First-principles data

cubic LiAg₃TiSe₄ [#215] by DFT (r2SCAN) => mean high-frequency relative permittivity 5.970, n_avg (long-wavelength limit, mean over directions) 2.443, birefringence (ne − no) 0.000
monoclinic MgAu₂SiSSe₃ [#8] by DFT (r2SCAN) (remark: doubtful) => mean high-frequency relative permittivity 7.800, n_avg (long-wavelength limit, mean over directions) 2.793
monoclinic NaZn₂AlSe₃S [#8] by DFT (PBEsol) => mean high-frequency relative permittivity 5.883, n_avg (long-wavelength limit, mean over directions) 2.425
tetragonal Na₂SrSbF [#123] by DFT (PBEsol) (remark: doubtful) => mean high-frequency relative permittivity 10.33, n_avg (long-wavelength limit, mean over directions) 3.215
Si3CO8 [P1] by DFT (PBEsol) => mean high-frequency relative permittivity 2.280, n_avg (long-wavelength limit, mean over directions) 1.510
Mg4SSe2Te [P-4m2] by EV93 => mean high-frequency relative permittivity 4.383, n_avg (long-wavelength limit, mean over directions) 2.094, birefringence (ne − no) -0.004
orthorhombic Sb₂O₂S [#58] by DFT (r2SCAN) => mean high-frequency relative permittivity 9.861, n_avg (long-wavelength limit, mean over directions) 3.140
monoclinic BaSr₃Mg₂As₄ [#8] by DFT (PBEsol) (remark: doubtful) => mean high-frequency relative permittivity 9.123, n_avg (long-wavelength limit, mean over directions) 3.020
In2Te5 [I4/m], -4.5% biaxial strain in the (001) plane by HLE16 => mean high-frequency relative permittivity 11.75, n_avg (long-wavelength limit, mean over directions) 3.428
tetragonal Rb₂N₃I [#127] by DFT (PBEsol) => mean high-frequency relative permittivity 2.962, n_avg (long-wavelength limit, mean over directions) 1.721, birefringence (ne − no) -0.136
YSc2AlO6 [R3] by DFT (r2SCAN) => mean high-frequency relative permittivity 3.819, n_avg (long-wavelength limit, mean over directions) 1.954, birefringence (ne − no) -0.056
monoclinic Sr₂As₂O₂Te₃ [#12] by r2SCAN+D3(BJ) (remark: doubtful) => mean high-frequency relative permittivity 16.26, n_avg (long-wavelength limit, mean over directions) 4.032